Computed values

With GGA-PBEsol, we obtain for LiMgBO3 (lithium magnesium borate) (space group P-1, #2) (at the lattice parameters of LiCdBO3) a lowest ω_opt(Γ) (< 0 if imaginary) of 91.77 1/cm, a ⟨ε∞⟩ of 2.687 and a direction-averaged n(0) of 1.639. Calculations on La2CuAuAl6 (space group P4mm, #99) with r2SCAN meta-GGA yield a shortest Cu–Al bond length of 2.43 Å, a shortest Au–Al bond length of 2.52 Å and a shortest La–Al bond length of 3.21 Å.